r²SCAN predicts that monoclinic Y$_{2}$MoCoSi$_{2}$C (Cm) has a bulk modulus of 127 GPa.

r²SCAN predicts that a self-trapped electron in MgGa4O7 (C2/c) (remark: no self-trapped carrier was found) has a trapping energy E$_{trap}$ of 0.00 eV.

r²SCAN gives monoclinic NaTl(SO$_{4}$)$_{2}$ (C2/m) an energy above the convex hull of 0.0 meV per atom, an E$_{coh}$ of 4.12 eV atom⁻¹, a D$_{calc}$ of 4.29 g/cc and a heat of formation with spin-orbit effects included of -1.463 eV atom⁻¹.

r²SCAN+rVV10 gives tetragonal InGa$_{2}$Se$_{4}$ (P-42m) a computed VBM–CBM gap of 0.00 eV.

r²SCAN gives cubic gadolinium stannate (Fd-3m) (600 K) a median phonon mean free path for heat conduction of 25 nm, a v$_{median}$ of heat-carrying phonons of 3.3 km/s and a κ-weighted median phonon relaxation time of 6.0 ps.

GGA-PBEsol predicts that cubic TaAgCu$_{4}$ (F-43m) has a Voigt-Reuss-Hill Poisson ratio ν$_{VRH}$ of 0.297, a longitudinal sound speed in the polycrystalline material of 5.114 km/s, a transverse acoustic velocity v$_{T}$ in polycrystalline form of 2.750 km/s and a Debye temperature Θ$_{D}$ from the average sound velocity of 388.9 K.

r²SCAN predicts that a neutral O self-interstitial in rhombohedral Sc$_{3}$Al$_{3}$WO$_{12}$ (R3) (38 atoms/cell) (remark: doubtful) has a largest local spin magnetic moment μ$_{spin}$ of 0.764 Bohr magnetons.

r²SCAN with HSE06 band edges gives a K self-interstitial in trigonal potassium tellurite (P-3) an unpaired-electron count n$_{unp}$ at a net charge of +1 of 0.00 and an unpaired-electron count n$_{unp}$ at a net charge of 0 of 1.

r²SCAN predicts that tetragonal PdAg$_{9}$Au$_{2}$ (P4/mmm) has a computed VBM–CBM gap of 0.00 eV.

r²SCAN+rVV10 gives KLu(C2O4)2·4H2O (I41/a) an electron band mass of 6.70 mₑ.

r²SCAN+rVV10 gives orthorhombic Sr$_{2}$GaSbSe$_{5}$ (Cmc2$_{1}$) a size of the Sb NMR quadrupolar coupling C$_{Q}$ of 132 MHz and a Sb NQR frequency ν$_{NQR}$ (highest line) of 39.5 MHz.

r²SCAN predicts that tetragonal LaAl$_{6}$ (P4/nbm) has an ε$_{2}$ at 3 eV excluding the intraband (Drude) term of 18 and an ε$_{2}$ at 5 eV excluding the intraband (Drude) term of 5.1.

r²SCAN predicts that tetragonal Hf$_{4}$N$_{5}$ (I4/m) has a volume per atom of 12.6 Å³ per atom.

r²SCAN predicts that hexagonal Nd$_{3}$NiGaSe$_{7}$ (P6$_{3}$) has a bulk modulus of 52 GPa.

r²SCAN predicts that Sr2Ir2Sn (C2/c) has a bulk modulus of 78 GPa.

r²SCAN gives Y4AuGa3 (Pmm2) an ε$_{2}$ at 3 eV excluding the intraband (Drude) term of 8.3 and an ε$_{2}$ at 5 eV excluding the intraband (Drude) term of 9.8.

DD-RSH-CAM predicts that N on Te's site in Cu2MgSiTeSe3 (Cm) has a transition level ε(0/-1) measured from the VBM of 0.08 eV and a transition level ε(0/-1) measured down from the CBM of 2.19 eV.

r²SCAN+U gives orthorhombic MnTiO$_{4}$ (Cmmm) (remark: without LO-TO splitting) a highest phonon wavenumber at q = 0 (without LO–TO splitting) of 801 cm-1.

r²SCAN predicts that NdPd2Ge2 (I4/mmm) has a net magnetization of 0.67 μB per atom.

r²SCAN+rVV10 predicts that rhombohedral ordered BaTe$_{0.5}$S$_{0.5}$ (R-3m) has a highest phonon frequency ω$_{max}$ of 223 cm-1, a highest long-wavelength LO phonon frequency ω$_{LO}$ of 223 cm-1, an average phonon wavenumber of 105 cm-1, a Debye temperature Θ$_{D}$ based on the mean phonon frequency ⟨ω⟩ of 202 K, a largest gap in the phonon spectrum of 0 cm-1 and a zero-point energy correction of 19.6 meV per atom.

r²SCAN+rVV10 predicts that amorphous Si67B28P5 oxide (remark: a learned potential made the glass) has an isochoric specific heat capacity from harmonic phonons at 500 K of 1.02 J/g·K and an isochoric specific heat capacity from harmonic phonons at 600 K of 1.09 J/g·K.

r²SCAN gives hexagonal Ti$_{3}$Nb$_{3}$GeSi$_{2}$ (P-62m) a density of states at the Fermi level of 0.61 per eV per atom.

r²SCAN predicts that hexagonal ZrMo$_{2}$C$_{3}$ (P6$_{3}$/mmc) has a net magnetization of 0.00 μB per atom.

r²SCAN gives orthorhombic Ti$_{5}$TaCo$_{6}$ (Cmmm) an E$_{f}$ of -0.39 eV atom⁻¹.